DFT results

[HSE06+SOC] PtHg4 (Im-3m, no. 229), positive charge carriers (holes): Seebeck coefficient S at T = 300 K and doping concentration 1e+18 cm⁻³ = 18 μV K⁻¹, Seebeck coefficient S at T = 300 K and doping concentration 1e+19 cm⁻³ = 18 μV K⁻¹, Seebeck coefficient S at T = 300 K and doping concentration 1e+20 cm⁻³ = 18 μV K⁻¹, Seebeck coefficient S at T = 300 K and doping concentration 1e+21 cm⁻³ = 13 μV K⁻¹
[PBEsol] MgGa2HfO6 (R3): lowest zone-centre optic mode frequency (negative when imaginary) = 140.2 1/cm, relative permittivity εr (electronic contribution, averaged over directions) = 4.314, orientationally averaged refractive index in the long-wavelength limit = 2.077, birefringence (ne − no) = -0.050
[r²SCAN] α-LaS2, at 300 K: median mean free path of heat carriers = 19 nm, median vg of heat-carrying phonons = 2.5 km/s, median phonon scattering time for heat-carrying modes = 7.3 ps
[r2SCAN with the coupling to phonons] GaAl3 (P63/mmc, no. 194), spin-orbit: if heavy: Sommerfeld coefficient γ (r2SCAN, SOC-corrected where applicable) = 5.13 mJ/(mol K²)